Calculated properties

| Compound | Symmetry | Case | Method | Calculated energy gap at the surface [eV] |
|---|---|---|---|---|
| Y$_3$NbO$_7$(102) surface | No. 2 | outermost layer O, subsurface O and O | r²SCAN | 2.92 |